{"compound": "monoclinic lithium zirconate", "system": "hole-type charge carriers", "method": "r²SCAN+SOC", "max. power factor/τ (T = 300 K) [×10¹⁰ W/(m K² s)]": 22, "max. power factor/τ (T = 600 K) [×10¹⁰ W/(m K² s)]": 43, "max. power factor/τ (T = 900 K) [×10¹⁰ W/(m K² s)]": 49}
{"compound": "Cs₂Na₂NpSe₄", "space_group": "C2/m", "method": "r²SCAN+rVV10", "cohesive energy per atom [eV per atom]": 3.63, "mass density [g/cm³]": 5.03, "E_form (SOC) [eV per atom]": -1.454}